When the V₃Rh/SiGe(110) metal-semiconductor junction is calculated with r2SCAN with HSE06 band edges (remark: this method failed its lab check), the electron barrier is 0.76 eV and the hole barrier is 0.28 eV.

We ran r2SCAN on the TcAs₄(1-11) surface (space group P-1, #2) and found that its surface energy is 1.0 J/m².

When CsH₂SI (space group Pmma, #51) is calculated with r2SCAN+rVV10 shifted to the HSE06 gap, the refractive index at long wavelengths is 1.70, the electronic permittivity is 2.90, the refractive index at 589 nm is 1.74, the birefringence at long wavelengths is 0.096, the birefringence at 589 nm is 0.109 and the Abbe number is 26.

We ran r2SCAN on NiPt₃ (space group R-3m, #166) and found that its formation energy is -0.1 eV per atom.

When Zr₄Ti (space group Ibam, #72) is calculated with r2SCAN, the volume is 22 Å³ per atom.

When Sc₂Pd₅Zn (space group Pbam, #55) is calculated with r2SCAN, the nearest neighbours (Pd–Zn) is 2.64 Å and the nearest neighbours (Sc–Pd) is 2.74 Å.

When SrVMoO₆ (space group P1, #1) is calculated with r2SCAN+U, the vibrational free energy (50 K) is 68 meV/atom, the vibrational free energy (100 K) is 66 meV/atom, the vibrational free energy (200 K) is 56 meV/atom, the vibrational free energy (298 K) is 38 meV/atom, the vibrational free energy (600 K) is -51 meV/atom and the vibrational free energy (1000 K) is -224 meV/atom.

When Y₅MgRh₄ (space group P4/mmm, #123) is calculated with r2SCAN, the bulk modulus is 82 GPa.

We ran LDA on CsLiZnSe2 (space group I-4m2) and found that its lowest optical phonon at the zone centre (negative if imaginary) is 70.53 cm⁻¹.

When CuFeSc₂O₅ (space group Pna2₁, #33) is calculated with r2SCAN+U, the formation energy is -2.7 eV per atom.

When Mn₃MoO₆ (space group R3, #146) is calculated with r2SCAN+U, the gain of a spin spiral over the lowest collinear order is 0.0 meV per magnetic atom, the twist of the spin spiral is 0 ° per nm and the angle from collinear of the spiral's nearest spins that turn is 0.00 °.

We ran G0W0+BSE on CsHO (space group Cmc2₁, #36) ((001)-plane biaxial strain: -1.5%) and found that its binding energy of the lowest direct exciton is 0.688 eV and its refractive index at 589 nm with excitons is 1.782.

We ran r2SCAN on SrCoSi6 (space group P4/mmm) and found that its formation energy is -0.1 eV per atom.

When Ca₂Ga(CN₃)(CN₂) (space group P1, #1) is calculated with r2SCAN, the formation energy is -0.7 eV per atom.

When Ti6O7 (space group P-1) is calculated with r2SCAN+U, the mean Bader basin volume (Ti) is 9.5 Å³ and the mean Bader basin volume (O) is 12.2 Å³.

When Ca₂AlSi₃ (space group Imm2, #44) is calculated with r2SCAN, the mean Bader charge (Ca) is 1.35 e, the mean Bader charge (Al) is 1.17 e and the mean Bader charge (Si) is -1.29 e.

We ran r2SCAN+rVV10 on Sc₂SbTe₅ (space group P3m1, #156) and found that its density is 5.68 g/cm³, its energy above competing phases is 76 meV/atom, its cohesive energy is 3.83 eV/atom and its states at Fermi level is 0.29 per eV per atom.

We ran EAM (force field) on Ta3Co2 (space group I4/mmm) (remark: without LO-TO splitting) and found that its highest zone-center phonon is 216 cm⁻¹.

We ran r2SCAN on NiGa₂ (space group Im-3m, #229) and found that its volume is 14 Å³ per atom.

When CaMgZn2Al (space group I-4m2) is calculated with MACE-MPA-0 (machine-learned potential), the lowest optical phonon at the zone centre (negative if imaginary) is 94.38 cm⁻¹.

When BaPtZn₃ (space group Imma, #74) is calculated with r2SCAN, the colour CIELAB (L*) is 72, the colour CIELAB (a*) is 3, the colour CIELAB (b*) is 2 and the colour CIELAB (C*) is 3.

We ran r2SCAN+rVV10 with HSE06 band edges on K on Cu's site in KCuS (space group Pnma) and found that its transition level above valence band (+1/0) is 0.33 eV and its transition level below conduction band (+1/0) is 2.61 eV.

We ran r2SCAN on Y₃Ru₂Zn₉ (space group Immm, #71) and found that its colour CIELAB (L*) is 83, its colour CIELAB (a*) is 1, its colour CIELAB (b*) is 9 and its colour CIELAB (C*) is 9.

When the Al₈Ge(100) surface (space group I4/mmm, #139) (terminated by half a plane of Al₂Ge, with 3 Al beneath) is calculated with r2SCAN, the mean surface energy is 0.92 J/m² and the mean tensile surface stress averaged over directions is 0.9 N/m.